Calculated properties

Formula & Space group & Theory & Result \\
\hline
MgGa2 & P6/mmm & r²SCAN & nearest neighbours (Ga–Ga) 2.62 Å; nearest neighbours (Mg–Ga) 3.03 Å \\
rhombohedral ErHBr$_2$ & R3m & r2SCAN+rVV10 & nearest neighbours (Er–H) 2.17 Å; nearest neighbours (Er–Br) 2.88 Å \\
Rb3Ce2CrS6 & C2/m & r2SCAN+rVV10 & nearest neighbours (Cr–S) 2.53 Å; nearest neighbours (Ce–S) 2.85 Å; nearest neighbours (Rb–S) 3.24 Å \\
triclinic BaPuO$_4$(OH)·H$_2$O & P$\bar{1}$ & r²SCAN & nearest neighbours (O–H) 0.97 Å; nearest neighbours (Pu–O) 1.86 Å; nearest neighbours (Ba–O) 2.65 Å \\
monoclinic SnZrSi$_2$O$_7$ & C2 & r²SCAN & nearest neighbours (Si–O) 1.63 Å; nearest neighbours (Zr–O) 2.05 Å; nearest neighbours (Sn–O) 2.23 Å \\
orthorhombic Bi$_2$ZnBa$_2$ & Cmc2$_1$ & r2SCAN+rVV10 & nearest neighbours (Zn–Bi) 2.87 Å; nearest neighbours (Ba–Bi) 3.41 Å \\
La6GeSb5 & C2/m & r2SCAN+rVV10 & nearest neighbours (La–Ge) 3.16 Å; nearest neighbours (La–Sb) 3.24 Å \\
monoclinic Sn$_4$Au$_2$Ag & C2/m & r²SCAN & nearest neighbours (Au–Sn) 2.75 Å; nearest neighbours (Ag–Sn) 2.86 Å \\
tetragonal AuCeSb$_2$ & P4/nmm & r2SCAN+rVV10 & nearest neighbours (Au–Sb) 2.86 Å; nearest neighbours (Sb–Sb) 3.12 Å; nearest neighbours (Ce–Sb) 3.22 Å \\
triclinic Pd$_{13}$As$_2$ & P$\bar{1}$ & r²SCAN & nearest neighbours (Pd–As) 2.39 Å; nearest neighbours (Pd–Pd) 2.67 Å \\
Ba2Au5Ga & I4mm & r²SCAN & nearest neighbours (Au–Ga) 2.55 Å; nearest neighbours (Ba–Au) 3.37 Å \\
trigonal Cr$_2$PdBaO$_8$ & P$\bar{3}$ & r²SCAN & nearest neighbours (Cr–O) 1.63 Å; nearest neighbours (Pd–O) 2.13 Å; nearest neighbours (Ba–O) 2.89 Å \\